{"formula": "CNNbTa", "sg": "R3m", "xc": "HSE06", "unit cell volume (hexagonal axes, Z = 3) [Å³]": 130.5}
{"formula": "BInSb2", "sg": "R3m", "xc": "PBEsol", "unit cell volume (hexagonal axes) [Å³]": 303.7, "number of atoms in the cell": 12}
{"formula": "Ag2BGaS4", "sg": "I-4", "xc": "PBE", "unit cell volume (Z = 2) [Å³]": 307.0}
{"formula": "AgAu", "sg": "Fd-3m", "xc": "PBEsol", "unit cell volume [Å³]": 537.9, "number of atoms in the cell": 32}
{"formula": "BaO3Sr3", "sg": "Ima2", "xc": "PBEsol", "unit cell volume [Å³]": 755.8, "number of formula units Z": 4}
{"formula": "β-tin elemental silicon", "sg": "I4_1/amd", "xc": "PW91", "unit cell volume (4 atoms) [Å³]": 62.00}
{"formula": "rutile zinc(II) fluoride", "sg": "P4_2/mnm", "xc": "LDA", "unit cell volume [Å³]": 67.08, "number of formula units Z": 2, "volume per atom [Å³]": 11.18}
{"formula": "As2K", "sg": "C2/m", "xc": "r2SCAN", "unit cell volume (12 atoms) [Å³]": 350.3}
{"formula": "Ag2Cu2TiS4", "sg": "I-42m", "xc": "r²SCAN+rVV10", "unit cell volume [Å³]": 362.3, "number of atoms in the cell": 18}
{"formula": "Al5AsN3P", "sg": "C222", "xc": "HSE06", "unit cell volume [Å³]": 559.5, "number of formula units Z": 4}
{"formula": "Au6P12Si3Sn7", "sg": "Cmm2", "xc": "r²SCAN+rVV10", "unit cell volume (112 atoms) [Å³]": 2340}
{"formula": "Yb3Cu2Te4", "sg": "F-43m", "xc": "r²SCAN+rVV10", "unit cell volume (72 atoms) [Å³]": 1932}
{"formula": "CoNi2Sb3Sc3", "sg": "I-4m2", "xc": "r2SCAN", "unit cell volume [Å³]": 337.7, "number of atoms in the cell": 18}
{"formula": "AsNb2P", "sg": "Imm2", "xc": "SevenNet-l3i5 (machine-learned potential)", "unit cell volume [Å³]": 136.9, "number of atoms in the cell": 8}
{"formula": "Au3Cd4", "sg": "I4/mmm", "xc": "PBEsol", "unit cell volume (14 atoms) [Å³]": 262.6}
{"formula": "GaAl2PAs2", "sg": "Imm2", "xc": "PET-MAD-S 1.6 (machine-learned potential)", "unit cell volume (12 atoms) [Å³]": 264.4, "volume per atom [Å³]": 22.03}